Calculated properties

Compound	Symmetry	Method	Result
YScTeS	No. 160	r2SCAN	first-neighbor distance r(Sc–S) 2.65 Å; first-neighbor distance r(Y–S) 2.70 Å; first-neighbor distance r(Sc–Te) 3.01 Å
TiPt$_{12}$Ga$_{3}$	No. 123	r2SCAN	first-neighbor distance r(Pt–Ga) 2.72 Å; closest Pt–Pt contact distance 2.74 Å; first-neighbor distance r(Ti–Pt) 2.74 Å
Y$_{4}$FeGa$_{6}$Ge$_{6}$	No. 229	r2SCAN	first-neighbor distance r(Fe–Ge) 2.51 Å; first-neighbor distance r(Ga–Ge) 2.80 Å; first-neighbor distance r(Y–Ga) 3.04 Å
FePt$_{2}$Cu$_{3}$	No. 70	r2SCAN	closest Cu–Cu contact distance 2.56 Å; first-neighbor distance r(Pt–Cu) 2.59 Å; first-neighbor distance r(Fe–Pt) 2.61 Å
FeTaO4	Cmmm	r²SCAN+U	first-neighbor distance r(Ta–O) 1.96 Å; first-neighbor distance r(Fe–O) 2.01 Å
MnFeIrAl	F-43m	r2SCAN	first-neighbor distance r(Fe–Al) 2.58 Å; first-neighbor distance r(Mn–Fe) 2.58 Å; first-neighbor distance r(Mn–Ir) 2.58 Å
NbSbO$_{4}$	No. 8	r2SCAN	first-neighbor distance r(Nb–O) 1.78 Å; first-neighbor distance r(Sb–O) 1.98 Å
nickel molybdate	No. 63	r²SCAN+U	first-neighbor distance r(Mo–O) 1.73 Å; first-neighbor distance r(Ni–O) 2.03 Å